First-principles data

Task: estimate the DFT (PBEsol) result for Mn<sub>5</sub>Si<sub>3</sub>O<sub>12</sub> garnet (remark: in its own antiferromagnetic order).
Answer: magnetic moment 0.00 μB/formula unit

Q: What does r2SCAN+rVV10 give for AuGeP in Cc, No. 9?
A: The magnetic moment is 0.00 μB/formula unit.

Task: estimate the r2SCAN meta-GGA result for Yb<sub>2</sub>LaN<sub>3</sub> in P-3m1, No. 164.
Answer: magnetic moment 0.00 μB/formula unit

Q: What does r2SCAN+rVV10 give for Rb2NiBr6 in Fm-3m?
A: The magnetic moment is 0.00 μB/formula unit.

Q: What does r2SCAN+rVV10 give for Mg<sub>5</sub>SrSi<sub>2</sub> in Immm, No. 71?
A: The magnetic moment is 0.00 μB/formula unit.

Q: What does r2SCAN meta-GGA give for Li2LaI3 in R-3m (remark: the magnetic order is undecided)?
A: The magnetic moment is 0.16 μB/formula unit.

Q: What does r2SCAN+U give for CuMo2O7 in P2/c?
A: The magnetic moment is 0.00 μB/formula unit.

Q: What does r2SCAN meta-GGA give for Al<sub>3</sub>Gd<sub>2</sub>Si in R-3m, No. 166?
A: The magnetic moment is 0.00 μB/formula unit.

Q: What does r2SCAN+U give for PuHgO<sub>4</sub> in P2<sub>1</sub>/c, No. 14?
A: The magnetic moment is 2.00 μB/formula unit.

Task: estimate the DFT (PBEsol) result for HfNi8 in I4/mmm.
Answer: magnetic moment 1.86 μB/formula unit

Q: What does r2SCAN meta-GGA give for PdPt<sub>2</sub>Si in Pnma, No. 62?
A: The magnetic moment is 0.00 μB/formula unit.

Q: What does r2SCAN meta-GGA give for Mn<sub>3</sub>Ti<sub>3</sub>Ge<sub>2</sub>Si in P-62m, No. 189?
A: The magnetic moment is 7.63 μB/formula unit.

Q: What does r2SCAN+rVV10 give for PtRhSe2I2 in P2/m?
A: The magnetic moment is 0.00 μB/formula unit.

Task: estimate the r2SCAN+rVV10 result for Al<sub>2</sub>MgSe<sub>4</sub> in R-3m, No. 166.
Answer: magnetic moment 0.00 μB/formula unit

Task: estimate the mBJ result for NiLaBaSbO<sub>6</sub> in Cm, No. 8 (remark: another spin order may be lower).
Answer: magnetic moment 2.0 μB/formula unit

Task: estimate the r2SCAN meta-GGA result for NaCuO2 in C2/m.
Answer: magnetic moment 0.00 μB/formula unit

Q: What does r2SCAN meta-GGA give for SrC2-II in C2/c?
A: The magnetic moment is 0.00 μB/formula unit.

Task: estimate the HSE06 hybrid DFT result for MnCdS<sub>2</sub> in R3m, No. 160 (remark: not the ground state).
Answer: magnetic moment 5.0 μB/formula unit

Q: What does HSE06 hybrid DFT give for corundum-type Nb<sub>2</sub>Mg<sub>4</sub>O<sub>9</sub>?
A: The magnetic moment is 0.00 μB/formula unit.

Task: estimate the r2SCAN meta-GGA result for Ta<sub>2</sub>BaO<sub>6</sub> in P-31m, No. 162.
Answer: magnetic moment 0.00 μB/formula unit

Task: estimate the r2SCAN+D4 result for YGeBr in P-3m1.
Answer: magnetic moment 0.00 μB/formula unit

Q: What does DFT (PBEsol) give for BaMn2PAs in I4mm (remark: other calculations of this phase find no net moment)?
A: The magnetic moment is 2.95 μB/formula unit.

Task: estimate the r2SCAN meta-GGA result for Zn<sub>2</sub>PdTi<sub>2</sub> in Cmmm, No. 65.
Answer: magnetic moment 0.00 μB/formula unit

Q: What does r2SCAN+rVV10 give for Cr<sub>2</sub>S<sub>3</sub> in R-3c, No. 167?
A: The magnetic moment is 6.0 μB/formula unit.

Q: What does DFT (PBE) give for Pt<sub>4</sub>YSi<sub>2</sub> in P4<sub>2</sub>/mnm, No. 136?
A: The magnetic moment is 0.00 μB/formula unit.

Q: What does DFT (PBEsol) give for IrPrGe in Pnma, No. 62 (remark: other calculations of this phase find no net moment)?
A: The magnetic moment is 2.06 μB/formula unit.

Task: estimate the r2SCAN meta-GGA result for CrGe<sub>2</sub> in Pnma, No. 62.
Answer: magnetic moment 0.00 μB/formula unit

Q: What does r2SCANh give for BeLiB<sub>3</sub>N<sub>4</sub> in P-6m2, No. 187?
A: The magnetic moment is 0.00 μB/formula unit.

Q: What does DFT (PBE) give for Co<sub>4</sub>NdB<sub>4</sub> in P4<sub>2</sub>/n, No. 86 (remark: 4f moments left out)?
A: The magnetic moment is 0.00 μB/formula unit.

Q: What does DFT (PBEsol) give for NiPtFeMn in Pmmm, No. 47 (remark: another spin order may be lower)?
A: The magnetic moment is 7.16 μB/formula unit.

Task: estimate the r2SCAN+rVV10 result for Al<sub>2</sub>ZnSiP<sub>4</sub> in I-42m, No. 121.
Answer: magnetic moment 0.00 μB/formula unit

Q: What does DFT (PBEsol) give for VZrHfN<sub>3</sub> in I4mm, No. 107 (remark: doubtful; another spin order may be lower)?
A: The magnetic moment is 0.90 μB/formula unit.